Ba3Bi2O7 (space group I4/mmm) by DFT (r2SCAN) -> shear modulus μ 51.8 GPa, Young modulus 133 GPa, Poisson ratio 0.29, density ρ 7.37 g/cm³, K 104 GPa, universal anisotropic index 0.19
orthorhombic ScNiRhIr (space group Pmmm) by DFT (r2SCAN) -> shear modulus μ 96.1 GPa, Young modulus 250 GPa, Poisson ratio 0.30, density ρ 11.7 g/cm³, K 209 GPa, universal anisotropic index 0.82
monoclinic TaNb2W (space group P2/m) by DFT (r2SCAN) -> shear modulus μ 50.3 GPa, Young modulus 140 GPa, Poisson ratio 0.39, density ρ 13.2 g/cm³, K 213 GPa, universal anisotropic index 0.48
monoclinic Mn2As (space group Pm) by DFT (r2SCAN) -> shear modulus μ 41.5 GPa, Young modulus 105 GPa, Poisson ratio 0.27, density ρ 6.68 g/cm³, K 74.8 GPa, universal anisotropic index 0.14
tetragonal Fe4CoAs4 (space group I4/m) by DFT (r2SCAN) -> shear modulus μ 33 GPa, Young modulus 88 GPa
Cu2CdSnTeSe3 (space group Cm) by r2SCAN+rVV10 -> shear modulus μ 21 GPa, Young modulus 56.2 GPa
rhombohedral Y4Ag2ZnAl (space group R-3m) by DFT (r2SCAN) -> shear modulus μ 30.1 GPa, Young modulus 78.8 GPa, Poisson ratio 0.31, density ρ 5.82 g/cm³, K 68.9 GPa, universal anisotropic index 0.95
trigonal Zn3N2 (space group P-3m1) by DFT (r2SCAN) -> shear modulus μ 29 GPa, Young modulus 80 GPa
trigonal Ta4Nb5 (space group P-3m1) by DFT (r2SCAN) -> shear modulus μ 48.5 GPa, Young modulus 134 GPa, Poisson ratio 0.38, density ρ 12.2 g/cm³, K 189 GPa, universal anisotropic index 0.16
SrTiIrO6 (space group P312) by DFT (r2SCAN) -> shear modulus μ 43.6 GPa, Young modulus 115 GPa, Poisson ratio 0.32, density ρ 5.68 g/cm³, K 96.1 GPa, universal anisotropic index 1.1
tetragonal Au3Cd5 (space group I4/mcm) by DFT (r2SCAN) -> shear modulus μ 25.8 GPa, Young modulus 70.5 GPa, Poisson ratio 0.37, density ρ 12.1 g/cm³, K 87.7 GPa, universal anisotropic index 2.0
BaMn3O6 (space group C2/m) by DFT (r2SCAN) -> shear modulus μ 74 GPa, Young modulus 189 GPa